| formula | space group | functional | remark | result |
|---|---|---|---|---|
| CaLu2UN4 | I4/mmm | DFT-r2SCAN | - | net moment 0.00 μB per formula unit |
| Ba3TiTc2O9 | P63/mmc | DFT-r2SCAN | - | total spin moment 0.00 μB/formula unit |
| Ho3Ta2B10 | P6/mmm | DFT-PBE | 4f moments left out | total spin moment 0.00 μB per formula unit |
| YReCo4 | F-43m | BEEF-vdW | another spin order may be lower | magnetic moment per formula unit 7.81 μB |
| lanthanum(III) fluoride | P-3m1 | DFT-r2SCAN | - | net moment per formula unit 0.00 μB |
| RhCo5 | C2/m | DFT-PBEsol | - | magnetic moment per formula unit 8.79 μB |
| IrCr2BiO8 | Cmmm | DFT (LDA) | - | net moment 3.90 μB/formula unit |
| SrZnTe2 | P212121 | DFT-r2SCAN | - | total magnetic moment 0.00 μB/formula unit |
| VCrIr3Ni3 | P-6m2 | DFT-r2SCAN | doubtful: two programs disagree under PBEsol; another spin order may be lower | total magnetic moment 3.11 μB/formula unit |
| Li2AuF5 | I4/m | DFT-r2SCAN | - | net magnetic moment per formula unit 0.00 μB |
| Rb2Pd3PtO6 | R-3m | DFT-r2SCAN | - | total magnetic moment 0.00 μB/formula unit |
| uranyl metaborate | C2/c | DFT-PBEsol | - | magnetic moment 0.00 μB per formula unit |